NiCu8Au2 in C2/m by DFT-r2SCAN -> compression modulus 164 GPa
C₃H₄BrN₃O₃Pb in Pna2₁, no. 33 by r2SCAN+rVV10 -> compression modulus 26 GPa
Sr₃Zn₇Al₂ in R3̄m, no. 166 by DFT-r2SCAN -> compression modulus 52 GPa
Mo₃Ru₂N in P4₁32, no. 213 by DFT-r2SCAN -> compression modulus 318 GPa
Ca₂Ni₂Rh in Immm, no. 71 by DFT-r2SCAN -> compression modulus 83 GPa
MnP-type PdGe in Pnma, no. 62 by DFT (LDA) -> compression modulus 156 GPa
La₂Cu₂AsO₂Te in P4mm, no. 99 by DFT-r2SCAN -> compression modulus 75 GPa
NaTlSe2 in P-6m2 by PET-OMAD-S (machine-learned potential) -> compression modulus 22 GPa
MnNi₂ in I4₁/amd, no. 141 by DFT-r2SCAN -> compression modulus 174 GPa
TaW₂Au in P4/nmm, no. 129 by DFT-r2SCAN -> compression modulus 260 GPa
NaCuC₂ in P4/mmm, no. 123 by HISS+SOC -> compression modulus 44 GPa
ordered Sr₀.₅Ca₁.₅MnO₄ in P4mm, no. 99 by r2SCAN+U -> compression modulus 152 GPa
CuMn3F8 in P1 by r2SCAN+U -> compression modulus 95 GPa
Sc₃O in P6₃22, no. 182 by DFT-PBEsol -> compression modulus 90 GPa
HfSnS₄ in I4̄, no. 82 by PET-OMat-S (machine-learned potential) -> compression modulus 10 GPa
Cs₃Rb₂InBr₆ in C2/m, no. 12 by r2SCAN+rVV10 -> compression modulus 16 GPa